At the DFT-r2SCAN level, monoclinic Ti$_{4}$CN [#14] shows a root mean square electron velocity on the Fermi surface of 0.33 ×10⁶ m/s, a logarithmic average phonon frequency ω$_{log}$ of 33 meV, a ħω̄_2 of 40 meV, a λ⟨ω²⟩ of 560 meV², a phonon energy ħω where cumulative λ(ω) reaches λ/2 of 31 meV and a ħω_max of 87 meV.
At the DFT-r2SCAN level, orthorhombic Ca$_{3}$Mg$_{4}$Ga$_{4}$ [#71] shows a root mean square electron velocity on the Fermi surface of 0.49 ×10⁶ m/s, a logarithmic average phonon frequency ω$_{log}$ of 13 meV, a ħω̄_2 of 17 meV, a λ⟨ω²⟩ of 120 meV², a phonon energy ħω where cumulative λ(ω) reaches λ/2 of 13 meV and a ħω_max of 36 meV.
At the DFT-r2SCAN level, NdIrSi3 [I4mm] shows a root mean square electron velocity on the Fermi surface of 0.64 ×10⁶ m/s, a logarithmic average phonon frequency ω$_{log}$ of 21 meV, a ħω̄_2 of 27 meV, a λ⟨ω²⟩ of 320 meV², a phonon energy ħω where cumulative λ(ω) reaches λ/2 of 18 meV and a ħω_max of 55 meV.
According to DFT-r2SCAN, tetragonal Ag$_{4}$Zn$_{5}$ [#139] has a root mean square electron velocity on the Fermi surface of 1.38 ×10⁶ m/s, a logarithmic average phonon frequency ω$_{log}$ of 10 meV, a ħω̄_2 of 13 meV, a λ⟨ω²⟩ of 65 meV², a phonon energy ħω where cumulative λ(ω) reaches λ/2 of 11 meV and a ħω_max of 24 meV.
At the DFT-r2SCAN level, ScGe [I41/amd] shows a root mean square electron velocity on the Fermi surface of 0.29 ×10⁶ m/s, a logarithmic average phonon frequency ω$_{log}$ of 19 meV, a ħω̄_2 of 22 meV, a λ⟨ω²⟩ of 200 meV², a phonon energy ħω where cumulative λ(ω) reaches λ/2 of 20 meV and a ħω_max of 33 meV.
At the DFT-r2SCAN level, BaCu2Ga [R-3m] shows a root mean square electron velocity on the Fermi surface of 0.73 ×10⁶ m/s, a logarithmic average phonon frequency ω$_{log}$ of 8.5 meV, a ħω̄_2 of 11 meV, a λ⟨ω²⟩ of 63 meV², a phonon energy ħω where cumulative λ(ω) reaches λ/2 of 7.7 meV and a ħω_max of 30 meV.